[r2SCAN+rVV10] tetragonal Gd₂O₂ICl in No. 99: magnitude of the Gd spin magnetic moment with spin-orbit coupling = 6.82 μB
[r²SCAN] tetragonal GaCo₂Mg in No. 123: mean atomic volume = 12.8 Å3/atom
[r2SCAN+rVV10] Na4La3BiS8 in R-3m: hull distance = 1 meV atom⁻¹, atomization energy per atom = 4.60 eV/atom, volumetric mass density = 4.09 g/cm^3, heat of formation with spin-orbit effects included = -1.799 eV/atom
[r2SCAN+rVV10] Cs2ThUS6 in Fm-3m: DOS effective mass m_d* of the conduction band = 34 m0, effective density of states in the conduction band at 300 K = 5e+21 per cm³, splitting between the lowest and second-lowest conduction bands = 0.13 eV, effective mass of a hole (m*_h) = 0.74 m0, hole DOS effective mass = 3.6 m0, valence band effective density of states N_v at 300 K = 1.7e+20 per cm³
[r2SCAN+rVV10] monoclinic Sn₂AgBaSe₆ in No. 15: Ag 4d partial density of states at the Fermi level per eV per Ag atom = 0.46, Ba 5d partial density of states at the Fermi level per eV per Ba atom = 0.050, Sn 5s partial density of states at the Fermi level per eV per Sn atom = 0.010, Sn 5p partial density of states at the Fermi level per eV per Sn atom = 0.028, Se 4p partial density of states at the Fermi level per eV per Se atom = 0.38
[HSE06 + SOC] MgS/Al0.625Ga0.375As on Ge(110): valence band offset (MgS relative to Al₀.₆₂₅Ga₀.₃₇₅As) = -2.459 eV, theoretical energy gap of MgS = 4.534 eV, theoretical energy gap of Al₀.₆₂₅Ga₀.₃₇₅As = 1.950 eV
[r²SCAN] tetragonal Zn₂Ag₂Ca in No. 139: formation energy from the elements = -0.19 eV/atom
[r2SCAN+rVV10] tetragonal RhKP in No. 129: Rh 4d partial density of states at the Fermi level per eV per Rh atom = 0.46, P 3p partial density of states at the Fermi level per eV per P atom = 0.43
[SevenNet-l3i5 (machine-learned potential)] YAgSi in P-6m2: softest optical mode frequency at q = 0 (negative if unstable) = 107.6 cm-1
[r²SCAN] tetragonal NiLaGe₃ in No. 107: shear modulus of elasticity = 51 GPa, E = 131 GPa
[r2SCAN+D3(BJ)] trigonal PdPt₂Se₆ in No. 162, shear strain of +1.5% between the [112̄0] and [11̄00] directions: average DOS within approximately ±0.2 eV of the Fermi level = 0.237 states/eV per atom, strain energy = 0.830 meV atom⁻¹, shear component of the stress tensor = 0.868 GPa
[r²SCAN] CuB2S4O16 in P-1: highest lattice vibrational frequency = 1415 cm-1, highest zone-center longitudinal optical phonon frequency = 1413 cm-1, mean vibrational frequency = 583 cm-1, Debye temperature from the mean lattice vibrational frequency = 1118 K, maximum phonon gap width Δω_max = 118 cm-1, vibrational energy at 0 K = 108.4 meV atom⁻¹